- InIr5 (space group P-3m1): PBEsol cell volume (Z = 1) 88.80 Å³, volume per atom 14.80 Å³
- fluorite-type radium difluoride: HSE06 cell volume 262.2 Å³, number of atoms in the cell 12
- defect chalcopyrite cobalt thiogallate: LDA cell volume 267.7 Å³, number of atoms in the cell 14, volume per atom 19.12 Å³
- InAuPd2 (space group #123): r2SCAN cell volume (4 atoms) 66.49 Å³
- CoCu (space group P-3m1): MACE-MPA-0 (machine-learned potential) cell volume (Z = 4) 91.76 Å³
- Pd2RhNi7 (space group #5): MACE-MPA-0 (machine-learned potential) cell volume 245.8 Å³, number of formula units Z 2, volume per atom 12.29 Å³
- δ-Al3Ni2: EAM (force field) cell volume 78.67 Å³, number of atoms in the cell 5, volume per atom 15.73 Å³
- MoPt (space group P-6m2): PBE cell volume 31.00 Å³, number of atoms in the cell 2, volume per atom 15.50 Å³
- InB4NP4 (space group #160): PBEsol cell volume (hexagonal axes, Z = 3) 371.9 Å³, volume per atom 12.40 Å³
- zinc blende germanium carbide: PBE cell volume 98.39 Å³, number of formula units Z 4
- ZrAl2BaO6 (space group #148): revTPSS cell volume (hexagonal axes) 436.2 Å³, number of formula units Z 3
- Hg2Be3Se5 (space group R3m): PBEsol cell volume (hexagonal axes) 638.6 Å³, number of formula units Z 3, volume per atom 21.29 Å³
- SnLi2GeSe2S2 (space group #42): PET-OMAD-S (machine-learned potential) cell volume 675.0 Å³, number of formula units Z 4
- Ni3Fe2Mn2 (space group #44): PBEsol (remark: doubtful) cell volume 144.6 Å³, number of atoms in the cell 14, volume per atom 10.33 Å³
- HgY2Li2TeSe4 (space group #156): r2SCAN+D4 cell volume 252.9 Å³, number of atoms in the cell 10, volume per atom 25.29 Å³
- CoFe2S4 (space group Pban): r2SCAN cell volume (14 atoms) 295.0 Å³